Computed values

| Compound | Symmetry | System | Method | Remark | Maximum zone-center phonon frequency (no LO-TO splitting) [cm⁻¹] |
|---|---|---|---|---|---|
| NiAs-type titanium monosulfide | - | - | PET-OMAD-S (machine-learned potential) | without LO-TO splitting | 355 |
| GaBAsSb | R3m, #160 | biaxially strained by +2.4% in the (0001) plane | GGA-PBEsol | without LO-TO splitting | 601 |